Simulation summary

With r2SCAN meta-GGA, we obtain for CdZnS2 in P3m1 (+2% biaxial strain in the (0001) plane) a (0001) out-of-plane strain of -1.489 %.
With r2SCAN meta-GGA, we obtain for NiGe4 in P3121 (+2% biaxial strain in the (0001) plane) a (0001) out-of-plane strain of -1.291 %.